First-principles data

When VReSe4 in #187 is calculated with PBE+D3(BJ) (remark: another spin order may be lower), the total spin moment is 0.86 μB per formula unit. When MnCu2Ga in F-43m is calculated with r2SCAN-L (remark: another spin order may be lower), the magnetic moment is 3.51 μB/formula unit. We ran DFT-r2SCAN on barium sulphate (BaSO4) in #141 and found that its net moment is 0.00 μB/formula unit. We ran DFT-r2SCAN on Mg7Au2In in #139 and found that its net moment is 0.00 μB/formula unit. When CaPbCu6Al8O24 in #200 is calculated with DFT-r2SCAN, the total spin moment is 0.00 μB per formula unit. When HfVS4 in #164 is calculated with rMS-RPBEl (remark: another spin order may be lower), the magnetic moment is 1.00 μB per formula unit. We ran DFT-r2SCAN on MgB12C2 in #6 and found that its M_tot is 0.00 μB per formula unit. When Tl3InTe4 in #121 is calculated with r2SCAN+rVV10, the total magnetic moment is 0.00 μB per formula unit. We ran DFT (LDA) on Ta2WFe in #123 and found that its total magnetic moment is 0.47 μB per formula unit. When Os2AgAu2Al3 in P4/mmm is calculated with DFT-PBEsol, the net magnetic moment is 0.00 μB per formula unit. We ran DFT-r2SCAN on B2 LuZn and found that its total magnetic moment per formula unit is 0.00 μB. We ran vdW-DF on WReS2Te2 in #6 and found that its net moment is 0.00 μB/formula unit. We ran DFT-r2SCAN on Ni2Be5 in P6/mmm and found that its total spin moment per formula unit is 0.00 μB. When GaGeO2N in #12 is calculated with DFT-r2SCAN, the total magnetic moment is 0.00 μB/formula unit. We ran DFT-PBEsol on CrFe2S4 in #2 (remark: doubtful) and found that its net magnetic moment is 0.00 μB per formula unit. When Ti3Nb in #59 is calculated with DFT-r2SCAN, the M_tot is 0.00 μB per formula unit. We ran r2SCAN+rVV10 on Y8SeS3 in R-3m and found that its net moment per formula unit is 0.00 μB. When TiVRuSn in #216 is calculated with DFT-r2SCAN, the magnetic moment is 2.99 μB/formula unit. When titanium monoboride (TiB) in #62 is calculated with r2SCAN+rVV10, the M_tot is 0.00 μB per formula unit. We ran DFT-r2SCAN on CaCu5Ga7 in #44 and found that its total spin moment per formula unit is 0.00 μB. We ran DFT-r2SCAN on Cr5AlC4 in #194 (remark: the magnetic order is undecided) and found that its total magnetic moment per formula unit is 1.95 Bohr magnetons. When RbWCl6 in #15 is calculated with DFT-r2SCAN (remark: the magnetic order is undecided), the magnetic moment per formula unit is 1.00 μB. We ran DFT-HSE06 on Zn3GeO2N2 in #26 and found that its total magnetic moment is 0.00 μB per formula unit. When VCrP in #189 is calculated with DFT-r2SCAN, the net magnetic moment is 0.26 μB per formula unit. We ran DFT-r2SCAN on Zn4Ti3Ge3O16 in #155 and found that its total magnetic moment per formula unit is 0.00 Bohr magnetons. We ran DFT-r2SCAN on Ba3Pb3Ti5SnO18 in Cm and found that its magnetic moment is 0.00 μB per formula unit. We ran r2SCAN+rVV10 on thallium tantalum selenide (Tl3TaSe4) in #217 and found that its total spin moment per formula unit is 0.00 μB. When Cu6Sn4Si6P12S in I-43m is calculated with r2SCAN+rVV10, the total magnetic moment per formula unit is 0.00 Bohr magnetons. We ran DFT-r2SCAN on MgHf3N4 in #12 and found that its magnetic moment is 0.00 μB/formula unit. We ran DFT-r2SCAN on RhTaO4 in Cmmm and found that its magnetic moment per formula unit is 0.00 μB. When Ba2BiBrCl6 in #44 is calculated with r2SCAN+rVV10, the magnetic moment is 0.00 μB/formula unit. We ran DFT-r2SCAN on Na2TcO4 in Fd-3m and found that its magnetic moment is 1.00 μB per formula unit.